Simulation summary

Task: estimate the optB86b-vdW result for the neutral aluminum self-interstitial in AlAg5 in P4/mmm (24-atom cell, Ag-rich) (remark: doubtful: it includes the strain energy of another functional's geometry).
Answer: defect formation enthalpy ΔH_f 2.39 eV

Task: estimate the r2SCAN with HSE06 band edges result for oxygen-site boron in Si2ON2 in Cmc21 (in the growth that favours it most) (remark: further charges may be stable).
Answer: energy of formation for net charge +1 with the electron chemical potential at the VBM 2.51 eV, energy of formation for net charge 0 with the electron chemical potential at the VBM 4.91 eV and energy of formation for net charge -2 with the electron chemical potential at the VBM 13.85 eV

Task: estimate the diffusion Monte Carlo on cohesion (with LDA's fixed nodes) result for AlScTe3 in Ama2.
Answer: diffusion Monte Carlo cohesive energy 3.93 eV/atom

Q: What does HSE06 give for TlAgRb2I4 in P2/m?
A: The ΔE_f is -1.11 eV/atom.

Q: What does r2SCAN give for Zn3Cu2Mg in P63/mmc?
A: The ΔE_f is -0.08 eV/atom.

Task: estimate the r2SCAN result for skutterudite-type NiSb3 (100) (outermost layer Sb, subsurface Ni).
Answer: work function 4.61 eV

Task: estimate the r2SCAN result for HfTa2Sr3O9 in P-3m1.
Answer: bulk modulus B 191 GPa

Q: What does r2SCAN give for BeZnSe2 (100) in Pmc21 (outermost layer BeSe, subsurface ZnSe, from the bulk band edges)?
A: The E_vac − E_VBM is 5.99 eV.

Task: estimate the r2SCAN+rVV10 result for C8H18F6O6P2S2 in R-3m.
Answer: shortest C–H bond length 1.09 Å, shortest C–F bond length 1.34 Å, shortest O–S bond length 1.45 Å and shortest C–P bond length 1.78 Å

Q: What does r2SCAN give for BiMg15 in P-6m2?
A: The imaginary part of the dielectric constant due to interband transitions at 3 eV is 3.9 and the imaginary part of the dielectric constant due to interband transitions at 5 eV is 0.85.

Q: What does r2SCAN+SOC give for Ga2Ca5As6 in Pbam (remark: The undoped crystal's own electrons and holes change the coefficient by 10 μV/K or more up to 10¹⁹ per cm³ at 600 K and up to 10²⁰ at 900 K, and the second set's often at heavier doping and lower temperature too. Those values, of which some even have their sign reversed, hang on the gap, and on giving electrons and holes the same relaxation time. r2SCAN usually makes a gap too narrow. HSE06 gives these bands a gap of 0.69 eV)?
A: The thermoelectric power of the undoped crystal parallel to the a axis at 300 K is -557 uV/K, the thermoelectric power of the undoped crystal parallel to the a axis at 600 K is -307 uV/K, the thermoelectric power of the undoped crystal parallel to the a axis at 900 K is -220 uV/K, the intrinsic Seebeck coefficient along the b axis at 300 K is -483 uV/K, the intrinsic Seebeck coefficient along the b axis at 600 K is -329 uV/K and the intrinsic Seebeck coefficient along the b axis at 900 K is -265 uV/K.

Task: estimate the r2SCAN+rVV10 result for P63/mmc WS2(0001) on Pbam Ca2SnO4(010).
Answer: work of separation 0.533 J/m2, minimum atom–atom distance between film and substrate 3.13 Å and interfacial dipole shift 0.567 eV

Q: What does PET-OMat-S (machine-learned potential) give for Co6TiZr2Sc3 in Cmmm (-1.2% biaxial strain in the (001) plane)?
A: The lowest optical phonon frequency at Γ (imaginary shown as negative) is 105.2 cm⁻¹.

Task: estimate the r2SCAN result for monoclinic NdAl3B4O12 in C2/c (at 300 K).
Answer: 50% thermal conductivity accumulation frequency at 100 nm grain size 134 cm⁻¹ and 90% thermal conductivity accumulation frequency at 100 nm grain size 328 cm⁻¹

Task: estimate the r2SCAN+rVV10 shifted to the HSE06 gap result for Rb4MgCl6 in R-3c.
Answer: long-wavelength refractive index 1.60, electronic contribution to the dielectric constant 2.55, refractive index at a wavelength of 589 nm 1.61, birefringence in the long-wavelength limit 0.008, birefringence at 589 nm 0.009 and V-number 52

Q: What does r2SCAN+rVV10 with HSE06 band edges give for Y2Si2O7 (010) [C2/m] covered by Ca3BiN (100) [Pm-3m]?
A: The barrier height for holes going from the film to the substrate is 4.36 eV and the barrier height for electrons going from the substrate to the film is -1.55 eV.

Task: estimate the r2SCAN result for a neutral Zn interstitial in Cr4ZnGaS8 in I-4m2 (28-atom cell).
Answer: N(E) within ~0.4 eV of E_F 0.296 states/eV per atom, electron spin polarization in an energy window around E_F 51.84 %, net spin magnetization integrated over the cell 25.16 μ_B and largest on-site spin moment 3.190 μ_B

Q: What does r2SCAN give for GaKOS in Pmc21?
A: The electric field gradient V_zz at K is -3.53 ×10²¹ V/m², the EFG asymmetry parameter η at the K site is 0.72, the magnitude of e²qQ/h at the K site is 5.14 MHz, the highest-frequency K NQR line is 2.79 MHz, the electric field gradient V_zz at Ga is -5.24 ×10²¹ V/m² and the EFG asymmetry parameter η at the Ga site is 0.12.

Task: estimate the r2SCAN result for CrYbSb3 in Pbcm.
Answer: net magnetic moment μ 0.00 Bohr magnetons per atom

Task: estimate the r2SCAN result for CmB3O6 in C2/c.
Answer: E_above_hull 16 meV/atom, atomisation energy per atom 6.84 eV/atom, mass per unit volume 6.17 g cm⁻³, total magnetization 0.00 μB per formula unit and energy of formation including the spin-orbit interaction -2.889 eV/atom

Q: What does rVV10 give for BiAs3S6 in Pmc21 (remark: doubtful: the cell and its end members may not have kept one structure)?
A: The formation energy referenced to the Pnma phases of As2S3 and Bi2S3 is 21.94 meV/atom.

Task: estimate the r2SCAN result for Cu3Se2 in R3m.
Answer: imaginary part of the dielectric constant due to interband transitions at 0.5 eV 20, imaginary part of the dielectric constant due to interband transitions at 0.75 eV 13, imaginary part of the dielectric constant due to interband transitions at 1 eV 4.5, imaginary part of the dielectric constant due to interband transitions at 1.25 eV 2.5, imaginary part of the dielectric constant due to interband transitions at 1.5 eV 1.3 and imaginary part of the dielectric constant due to interband transitions at 2 eV 1.9

Task: estimate the r2SCAN+rVV10 result for Sc2Ge2O5 in P-3m1.
Answer: median optical transition energy 5.181 eV

Task: estimate the HSE06+D3 result for In2O2ClBr in Pmm2.
Answer: calculated E_g (direct) 3.574 eV

Q: What does LDA give for Ga2SbBi in I-42d?
A: The volume per atom is 29.0 A^3/atom.

Q: What does r2SCAN give for HfTa2V3C6 in P4mm?
A: The ΔE_f is -0.64 eV/atom.

Q: What does r2SCAN+U give for RaNiO3 in Pnma?
A: The net magnetic moment μ is 0.00 Bohr magnetons per atom.

Task: estimate the r2SCAN+rVV10 shifted to the HSE06 gap result for C4H10N4O2 in P-1.
Answer: long-wavelength refractive index 1.61, electronic contribution to the dielectric constant 2.59, refractive index at a wavelength of 589 nm 1.62, birefringence in the long-wavelength limit 0.149, birefringence at 589 nm 0.155 and V-number 55

Q: What does r2SCAN with HSE06 band edges give for cadmium-site lithium in chalcopyrite CdSiP2 (in the growth that favours it most)?
A: The energy of formation for net charge 0 with the electron chemical potential at the VBM is 1.23 eV and the energy of formation for net charge -1 with the electron chemical potential at the VBM is 1.27 eV.

Q: What does r2SCAN give for AlGa5As6 in P31m?
A: The volume per atom is 22.8 A^3/atom.

Task: estimate the r2SCAN result for zircon-type HoAsO4 (at 300 K).
Answer: phonon thermal conductivity 11 W m⁻¹ K⁻¹, lattice thermal conductivity κ_l in the absence of isotopic disorder 11 W m⁻¹ K⁻¹, κ_L at 100 nm grain size 6.8 W m⁻¹ K⁻¹, thermal diffusivity α (lattice only) 4.7 mm²/s, isochoric heat capacity Cv 2.37 MJ/(m³ K) and heat-capacity-weighted mean anharmonic linewidth relative to frequency (%) 1.3

Task: estimate the r2SCAN result for Pd3CaS4 in Pm-3n.
Answer: fraction of incident sunlight absorbed by an opaque specimen 58 %, light transmittance τ_v of a 10 nm layer 32 % and average imaginary part of the interband relative permittivity (800–2500 nm) 10